Simulation summary

Task: estimate the PET-OMAD-S (machine-learned potential) result for Ta8Ir (I4/mmm).
Answer: cell volume (18 atoms) 309.2 Å³

Task: estimate the r2SCAN result for PtNiSi2 (Pmn21).
Answer: cell volume V 108.7 Å³ and number of formula units Z 2

Task: estimate the MACE-MPA-0 (machine-learned potential) result for Nb4Zn3Al6Si3 (Pmm2).
Answer: unit-cell volume 239.3 Å³ and number of atoms in the cell 16

Q: What does PBE give for CuPt-ordered Ga2PAs (R3m)?
A: The cell volume V (hexagonal axes) is 267.0 Å³ and the number of formula units Z is 3.

Task: estimate the PBE result for MgAl (R-3m).
Answer: conventional cell volume (hexagonal axes, Z = 3) 116.8 Å³

Task: estimate the r2SCAN result for KSc2Os (P4/nmm).
Answer: unit-cell volume (8 atoms) 286.4 Å³

Q: What does LDA give for In2Ag3Ge2 (C2/m) (remark: doubtful: it relaxed to a cell whose proportions differ from the given one's by over 8%)?
A: The conventional cell volume (14 atoms) is 262.9 Å³.

Q: What does mBEEF give for TiNi2P2 (P-3m1)?
A: The conventional cell volume (Z = 1) is 65.67 Å³ and the volume per atom is 13.13 Å³.

Task: estimate the r2SCANh result for L10 iron platinum.
Answer: unit-cell volume 27.90 Å³ and number of formula units Z 1

Task: estimate the r2SCAN result for ScNi2Sn3 (I4/mmm).
Answer: volume of the conventional unit cell (24 atoms) 477.4 Å³ and volume per atom 19.89 Å³

Q: What does PBEsol give for Pb3CdS4 (Imm2)?
A: The unit cell volume is 389.0 Å³, the number of atoms in the cell is 16 and the volume per atom is 24.31 Å³.

Task: estimate the r2SCAN+rVV10 result for CaY2Ni2 (P63/mmc).
Answer: cell volume 267.0 Å³ and number of formula units Z 2

Q: What does r2SCAN give for Ag5VS4Br2 (Amm2)?
A: The cell volume V is 543.6 Å³ and the number of formula units Z is 2.

Q: What does PBEsol give for YZn2Ga2 (Fmmm)?
A: The conventional cell volume (Z = 4) is 350.9 Å³.

Task: estimate the r2SCAN result for Li2Mg2SbP (P4mm).
Answer: cell volume V 129.0 Å³ and number of formula units Z 1

Task: estimate the optPBE-vdW result for MgScPtAu (F-43m).
Answer: unit-cell volume (Z = 4) 287.6 Å³